According to anisotropic Eliashberg theory in r²SCAN, BN2Ti4 (space group Cmcm) has a superconducting temperature by anisotropic Eliashberg theory in r2SCAN, with any correction for spin-orbit coupling of 0.0 K.